Simulation summary

* rhombohedral strontium nitride chloride in R3̄m, rhombohedral: r2SCAN meta-GGA static relative permittivity 14
* LiYF4 in I41/a: r2SCAN0 static relative permittivity 7
* monoclinic zinc monoselenide in Cm, monoclinic: DFT (PBEsol) (remark: doubtful) static relative permittivity 10 [experimental value: ZnSe (phase not stated): static permittivity 9.1 (single crystal, low frequency, cubic)]
* rhombohedral Mg₂MnO₆W in R3, rhombohedral: r2SCAN+U, with HSE06's ε∞ static relative permittivity 16
* monoclinic O₆Si₂SrV in C2/c, monoclinic: r2SCAN+U and HSE06 static relative permittivity 9
* monoclinic Al₂As₃Ga₂P in Cm, monoclinic: DFT (PBEsol) (remark: doubtful) static relative permittivity 13
* NiRhTeO6 in P42nm: PBEsol+U static relative permittivity 18
* trigonal silver fulminate (AgNCO) in R-3: DFT (PBEsol) static relative permittivity 7
* orthorhombic Na₅O₅V in Pbcm, orthorhombic: r2SCAN meta-GGA static relative permittivity 7
* monoclinic MgGa(CN₂)₂(OH) in Cc, monoclinic: r2SCANh static relative permittivity 9
* Li4Al3Ge3Nb5O25 in P1: r2SCAN meta-GGA static relative permittivity 22
* rhombohedral LaNaSe₂ in R3̄m, rhombohedral: r2SCAN and r2SCAN+rVV10 static relative permittivity 13